DFT results

r²SCAN with spin–orbit coupling gives monoclinic In₂GeS₄ in C2/m (remark: The undoped crystal's own electrons and holes change the coefficient by 10 μV/K or more up to 10¹⁹ per cm³ at 900 K, and the second set's often at heavier doping and lower temperature too. Those values hang on the gap, and on giving electrons and holes the same relaxation time. r2SCAN usually makes a gap too narrow. HSE06 gives these bands a gap of 1.15 eV) a thermopower of the undoped material at 600 K assuming DOS-proportional scattering of -426 μV/K and a thermopower of the undoped material at 900 K assuming DOS-proportional scattering of -266 μV/K.
HSE06 with spin–orbit coupling gives monoclinic CdSnSbP in Cc a thermopower of the undoped material at room temperature assuming DOS-proportional scattering of -940 μV/K, a thermopower of the undoped material at 600 K assuming DOS-proportional scattering of -479 μV/K and a thermopower of the undoped material at 900 K assuming DOS-proportional scattering of -312 μV/K.
HSE06 with spin–orbit coupling gives CuCdAlTe3 in Cm a thermopower of the undoped material at 900 K assuming DOS-proportional scattering of -668 μV/K.
r²SCAN with spin–orbit coupling predicts that PbNb3S6 in P63/mcm (remark: The undoped crystal's own electrons and holes change the coefficient by 10 μV/K or more up to 10²¹ per cm³ at 300 K, up to 10²¹ at 600 K and up to 10²¹ at 900 K, and the second set's often at heavier doping and lower temperature too. Those values hang on the overlap, and on giving electrons and holes the same relaxation time. r2SCAN can close a real gap. HSE06 gives these bands no gap) has a thermopower of the undoped material at room temperature assuming DOS-proportional scattering of 2 μV/K and a thermopower of the undoped material at 600 K assuming DOS-proportional scattering of 2 μV/K.
r²SCAN with spin–orbit coupling gives Ca4Ni3C5 in C2/m (remark: The undoped crystal's own electrons and holes change the coefficient by 10 μV/K or more up to 10²¹ per cm³ at 300 K, up to 10²¹ at 600 K and up to 10²¹ at 900 K, and the second set's often at heavier doping and lower temperature too. Those values, of which some even have their sign reversed, hang on the overlap, and on giving electrons and holes the same relaxation time. r2SCAN can close a real gap. HSE06 gives these bands no gap) a thermopower of the undoped material at room temperature assuming DOS-proportional scattering of -16 μV/K, a thermopower of the undoped material at 600 K assuming DOS-proportional scattering of -18 μV/K and a thermopower of the undoped material at 900 K assuming DOS-proportional scattering of -15 μV/K.
r²SCAN with spin–orbit coupling gives monoclinic Cu₂HfTe₃ in C2/m (remark: The undoped crystal's own electrons and holes change the coefficient by 10 μV/K or more up to 10¹⁹ per cm³ at 300 K, up to 10¹⁹ at 600 K and up to 10²⁰ at 900 K, and the second set's often at heavier doping and lower temperature too. Those values, of which some even have their sign reversed, hang on the gap, and on giving electrons and holes the same relaxation time. r2SCAN usually makes a gap too narrow. HSE06 gives these bands a gap of 0.41 eV) a thermopower of the undoped material at room temperature assuming DOS-proportional scattering of 204 μV/K, a thermopower of the undoped material at 600 K assuming DOS-proportional scattering of 108 μV/K and a thermopower of the undoped material at 900 K assuming DOS-proportional scattering of 61 μV/K.
r²SCAN with spin–orbit coupling gives tetragonal Ba₄SrAu₂O₈ in I4/mmm a thermopower of the undoped material at 900 K assuming DOS-proportional scattering of -876 μV/K.
r²SCAN with spin–orbit coupling predicts that tetragonal ThCuPO in P4/nmm (remark: The undoped crystal's own electrons and holes change the coefficient by 10 μV/K or more up to 10²⁰ per cm³ at 300 K, up to 10²⁰ at 600 K and up to 10²⁰ at 900 K, and the second set's often at heavier doping and lower temperature too. Those values, of which some even have their sign reversed, hang on the overlap, and on giving electrons and holes the same relaxation time. r2SCAN can close a real gap) has a thermopower of the undoped material at room temperature assuming DOS-proportional scattering of -5 μV/K, a thermopower of the undoped material at 600 K assuming DOS-proportional scattering of -19 μV/K and a thermopower of the undoped material at 900 K assuming DOS-proportional scattering of -26 μV/K.
HSE06 with spin–orbit coupling predicts that hexagonal ZnMoN₂ in P6₃/mmc has a thermopower of the undoped material at 600 K assuming DOS-proportional scattering of 448 μV/K and a thermopower of the undoped material at 900 K assuming DOS-proportional scattering of 329 μV/K.
HSE06 with spin–orbit coupling gives hexagonal WSe₂ in P6̄m2 a thermopower of the undoped material at 900 K assuming DOS-proportional scattering of 178 μV/K.
HSE06 with spin–orbit coupling predicts that orthorhombic Ba₂MgP₂ in Ibam has a thermopower of the undoped material at 600 K assuming DOS-proportional scattering of -553 μV/K and a thermopower of the undoped material at 900 K assuming DOS-proportional scattering of -514 μV/K.
r²SCAN with spin–orbit coupling predicts that rhombohedral ordered Mg₀.₅Zn₀.₅Te in R3m has a thermopower of the undoped material at 900 K assuming DOS-proportional scattering of -923 μV/K.